First-principles data

formula & symmetry & method & CIE L* & CIE a* & b* & CIELAB chroma \\
\hline
RhZn₆ & Cmmm & DFT (r2SCAN) & 75 & 2 & -3 & 3 \\
SnTe₃ & Cmcm & r²SCAN+rVV10 & 84 & 0.00 & 1 & 1 \\
Sc₅SnS₄ & I4/m & DFT (r2SCAN) & 69 & -4 & 0.00 & 4 \\
Sr₂Ni₂Rh & Immm & DFT (r2SCAN) & 77 & 0.00 & 2 & 2 \\
Zr₁₂IrIn₃ & P4/mmm & DFT (r2SCAN) & 81 & 0.00 & 4 & 4 \\
LaMg₄ & I4/m & DFT (r2SCAN) & 88 & -4 & 5 & 6 \\
Er2Pd2Pb & P4/mbm & DFT (r2SCAN) & 77 & 1 & -1 & 1 \\
BaAuO₂ & P6₃/mmc & DFT (r2SCAN) & 50 & 1 & -7 & 7 \\
Sc4Pb2N & I4/mmm & DFT (r2SCAN) & 74 & 0.00 & 9 & 9 \\
LuScNi₄ & F-43m & DFT (r2SCAN) & 84 & 5 & 6 & 7 \\
Sc2Mg3Zn3 & Pm & DFT (r2SCAN) & 79 & 1 & 4 & 4 \\
CaY2Si6 & P6/mmm & DFT (r2SCAN) & 86 & 1 & 5 & 5 \\
Mg5Zn4 & P63/mcm & DFT (r2SCAN) & 94 & 0.00 & 0.00 & 0.00 \\
Sc₄PdCuGa₂ & R-3m & DFT (r2SCAN) & 71 & 0.00 & 5 & 5 \\
ErPtSi & Pnma & DFT (r2SCAN) & 72 & -1 & 5 & 5 \\
Y₂MgRu₂ & P4/mbm & DFT (r2SCAN) & 81 & -1 & 1 & 1 \\
Hf₃IrN & Cmcm & DFT (r2SCAN) & 76 & -2 & 6 & 7 \\
Cu₃AsSeS₃ & Cm & DFT (r2SCAN) & 62 & 2 & -5 & 5 \\
Sr₃LaAl₈ & P3m1 & DFT (r2SCAN) & 81 & 0.00 & 0.00 & 1 \\
Zr₅Sn₃Si & P6₃/mcm & DFT (r2SCAN) & 76 & 1 & 5 & 5 \\
La₂NiCu & Amm2 & DFT (r2SCAN) & 80 & 2 & 3 & 3 \\
PdAu₂Bi₄ & R-3m & r²SCAN+rVV10 & 86 & 0.00 & 4 & 4 \\
Ti2Ni3Rh3 & Pmmm & DFT (r2SCAN) & 85 & -1 & -1 & 1 \\
YMgRh4Ga2 & P4/mmm & DFT (r2SCAN) & 77 & 2 & 7 & 8 \\